First-principles data

Cu$_{2}$BS$_{3}$ (space group #9); r2SCAN meta-GGA; cell volume V (24 atoms): 363.6 Å³
CuP$_{4}$S$_{3}$Br (space group #2); r²SCAN+rVV10; cell volume V (Z = 4): 841.7 Å³
Nb$_{2}$Si$_{3}$C$_{3}$Sn$_{2}$ (space group #160); DFT-LDA; cell volume V (hexagonal axes, 30 atoms): 450.0 Å³
scheelite-type BaMoO$_{4}$ (space group #88); PET-OMat-S (machine-learned potential); cell volume V: 418.1 Å³; number of formula units Z: 4
LiTmNiSn (space group #216); MS0; cell volume V: 266.5 Å³; number of formula units Z: 4; volume per atom: 16.66 Å³
Pt$_{2}$Ni$_{2}$GeSi (space group #99); HSE06 hybrid DFT; cell volume V: 77.89 Å³; number of formula units Z: 1
ZrPt2S2Se4 (space group Cm); rVV10; cell volume V (Z = 2): 405.0 Å³; volume per atom: 22.50 Å³
cubic BaZrO3 (space group Pm-3m); PBE0; cell volume V: 73.70 Å³; number of atoms in the cell: 5